Simulation summary

[r²SCAN+U] monoclinic Cs3Pb2CuF9 (C2/m, No. 12): electrons per atom (filled shells, Cu 3d) = 9.1, band centre from the valence band top (filled shells, Cu 3d) = -3.15 eV, electrons per atom (filled shells, F 2p) = 5.7, band centre from the valence band top (filled shells, F 2p) = -3.00 eV
[r²SCAN+U] monoclinic Li2NiMnTi2O8 (C2/m, No. 12): hole mass (along c) = 1.1 m_e, hole mass (along b) = 12 m_e, hole mass (normal to the bc plane) = 30 m_e
[r2SCAN] tetragonal Ba2Mn3Bi2O2 (I4/mmm, No. 139): sizes of spin moments (with spin-orbit coupling, Mn) = 4.17 μB
[r2SCAN] hexagonal HfTa3B8 (P6/mmm, No. 191): density = 12.05 g/cm³, energy above competing phases = 44 meV/atom, cohesive energy = 7.43 eV/atom, states at Fermi level = 0.27 per eV per atom
[HSE06] fluorite-type neptunium dihydride (remark: not the ground state): density of states within about 0.4 eV of the Fermi level = 0.418 states/eV per atom, spin polarisation near the Fermi level = 58.19 %, largest spin moment on one atom = 2.826 μB
[PBEsol] trigonal Hf4In2BN (P-3m1, No. 164), Zn-on-In substitution, 1 in 8: substitution energy = 0.73 eV
[r²SCAN+rVV10 with HSE06 band edges] Fd-3m carbon(111) with a R-3m GST124(0001) overlayer: valence offset (film less substrate) = 1.46 eV
[HSE06] LaNiB3O7 (Cmme): computed least direct gap = 5.16 eV, computed band gap with spin-orbit coupling = 5.08 eV
[r²SCAN+rVV10 with HSE06 band edges] Fm-3m TbAs(100) on Pn-3m SiC2N4(100) (remark: this method failed a lab check: a barrier's change between two metals on one substrate; 4f levels left out): electron barrier = 3.04 eV, hole barrier = 2.52 eV
[PBEsol] tetragonal AuGa2Se4 (P-42m, No. 111), Ge-on-Ga substitution, 1 in 8: substitution energy = 0.61 eV
[anisotropic Eliashberg theory in r²SCAN] trigonal PSe2 (P-3m1, No. 164), spin-orbit: if heavy: superconducting temperature by anisotropic Eliashberg theory in r2SCAN, with any correction for spin-orbit coupling = 3.1 K
[r²SCAN+D3(BJ)] MgHgS2 (R-3m), +1% biaxial strain in the (0001) plane (remark: without LO-TO splitting): highest zone-center phonon = 394 cm-1
[r²SCAN+U+rVV10] orthorhombic FeScO2Cl2 (Pmm2, No. 25): electron mass (along a) = 22 m_e
[r²SCAN with HSE06 band edges] β-RbNdMo2O8, F-on-O substitution, site 8d at 0.23 0.41 0.68, in the growth that favours it most: formation energy with Fermi level at valence band top (charge +1) = -2.46 eV, formation energy with Fermi level at valence band top (charge 0) = 1.42 eV, formation energy with Fermi level at valence band top (charge -1) = 6.45 eV
[r²SCAN and r²SCAN+rVV10] Rb4CaBr6 (R-3c): static dielectric constant = 5.4
[r2SCAN] tetragonal ErZnSn2 (P4/nmm, No. 129): bulk modulus = 69 GPa
[HSE06] zinc-blende ZnSe, Cl-on-Se substitution complexed with a N-on-Se substitution: binding energy (positive if they attract) (Cl_Se(+1) + N_Se(-1) → Cl_Se–N_Se(0)) = 0.49 eV
[r2SCAN] tetragonal Sc3Ga4 (I4/mmm, No. 139): colour CIELAB (L*) = 74, colour CIELAB (a*) = 3, colour CIELAB (b*) = -3, colour CIELAB (C*) = 4
[HSE12s] L12 PtAu3 (Pm-3m, No. 221): lowest optical phonon at the zone centre (negative if imaginary) = 92.65 cm⁻¹
[r2SCAN] CTGS (CTGS), neutral missing Si atom, Si-rich: formation energy = 12.17 eV
[r²SCAN with HSE06 band edges] rhombohedral Sr2O(CN2) (R-3m, No. 166), missing O atom, in the growth that favours it most (remark: further charges may be stable): formation energy with Fermi level at valence band top (charge +2) = -4.11 eV, formation energy with Fermi level at valence band top (charge +1) = -2.40 eV, formation energy with Fermi level at valence band top (charge 0) = 0.92 eV
[r²SCAN+rVV10] monoclinic K3Sc2TiTe6 (C2/m, No. 12): hole mass (along b) = 4.0 m_e, hole mass (at 3° from a) = 5.4 m_e, hole mass (at 3° from the normal to the ab plane) = 24 m_e
[r2SCAN] monoclinic Ba5SrTe2Se4 (C2/m, No. 12) (remark: doubtful): electron effective mass = 0.40 m_e
[r²SCAN+rVV10] monoclinic KZnAsSe3 (P21/m, No. 11): mean Bader basin volume (K) = 21.4 Å³, mean Bader basin volume (Zn) = 13.8 Å³, mean Bader basin volume (As) = 17.9 Å³, mean Bader basin volume (Se) = 33.7 Å³